DFT results

When Ba3CeV2O9 [C2] is calculated with r²SCAN+U, the magnetization M is 0.00 Bohr magnetons per atom.